Calculated properties

compound & space group & functional & mean atomic volume [Å³/atom] \\
\hline
cubic AsTe3 & Ia-3d & r²SCAN+rVV10 & 28.5 \\